Calculated properties

Na2CdSnO4 (space group P2/m) was studied in r²SCAN, where its cell volume equals 99.84 Å³ and its number of formula units Z equals 1. SrO2 (space group I4/mmm) was studied in rev-vdW-DF2, where its cell volume equals 83.76 Å³, its number of atoms in the cell equals 6 and its volume per atom equals 13.96 Å³. Within MACE-MPA-0+D3(BJ) (machine-learned potential), GdGa3O6 (space group R3) is found to have a cell volume (hexagonal axes, Z = 3) of 326.6 Å³. GeSiN2O (space group P2_1) was studied in MACE-MPA-0 (machine-learned potential), where its cell volume (Z = 2) equals 132.3 Å³ and its volume per atom equals 13.23 Å³. Within GGA-PBEsol, Sc3CP (space group Cmcm) is found to have a cell volume of 322.2 Å³, a number of formula units Z of 4 and a volume per atom of 16.11 Å³. Within r²SCAN, Pd6Hg2Sb (space group Cmmm) is found to have a cell volume of 313.9 Å³ and a number of formula units Z of 2. Within GGA-PBE, Na4Al3I13 (space group P-43m) is found to have a cell volume (20 atoms) of 1946 Å³. Within WC, MgCd2SSe2 (space group P3m1) is found to have a cell volume (6 atoms) of 124.9 Å³.